DFT results

Task: estimate the r2SCAN result for SnS with 10^18.75 thallium dopant atoms per cubic centimetre, synthesized at 300 °C with the anion share set to 1 (remark: an upper limit).
Answer: log10 of the compensating charge per cm³ 12

Task: estimate the r2SCAN result for GaP with 10^17.1 beryllium dopant atoms per cubic centimetre, synthesized at 750 °C with the anion share set to 0.69 (remark: an upper limit).
Answer: log10 of the compensating charge per cm³ 12

Task: estimate the HSE06 defect energies in mass action result for 4H-SiC, doped with 10^17.8 cm⁻³ Al, grown at 1500 °C with anion share 1 (remark: an upper limit).
Answer: log10 of the compensating charge per cm³ 12

Task: estimate the r2SCAN result for GeSi grown at 650 °C with 50% Si and Ga doping of 10^20 cm⁻³ (remark: an upper limit).
Answer: log10 of the compensating charge per cm³ 12

Task: estimate the r2SCAN result for GaSb with 10^19.3 zinc dopant atoms per cubic centimetre, synthesized at 600 °C with the anion share set to 0.5 (remark: an upper limit).
Answer: log10 of the compensating charge per cm³ 12

Task: estimate the r2SCAN result for CuGaO₂–CuScO₂ alloy (35% CuScO₂) doped with Na to 10^16 cm⁻³, grown at 960 °C, anion share 0.5, copper share 0.6 and a hydrogen partial pressure of 10^0 bar, with a post-growth anneal at 500 °C (remark: hydrogen from H2 or its compound with the anion, whichever gives it the lower chemical potential).
Answer: log10 of the compensating charge per cm³ 15.38

Task: estimate the r2SCAN result for WS2, doped with 10^20.4 cm⁻³ Ta, grown at 600 °C with anion share 0.3 (remark: an upper limit).
Answer: log10 of the compensating charge per cm³ 12

Task: estimate the r2SCAN result for SnS, doped with 10^18.63 cm⁻³ Na, grown at 300 °C with anion share 1 (remark: an upper limit).
Answer: log10 of the compensating charge per cm³ 12